Within DFT-PBE, BaPb2As2 in P-3m1 is found to have a formation enthalpy of -0.43 eV/atom.